Computed values

| compound | space group | case | method | result |
|---|---|---|---|---|
| cubic Sr₂InVO₆ | Fm-3m, #225 | - | r2SCAN | K_0 167 GPa |
| HoP5 | P21/m | holes | HSE06 | (S²σ/τ)_max at T = 300 K subject to abs(S) ≥ 100 μV/K 3.4 ×10¹⁰ W/(m K² s); (S²σ/τ)_max at T = 600 K subject to abs(S) ≥ 100 μV/K 16 ×10¹⁰ W/(m K² s) |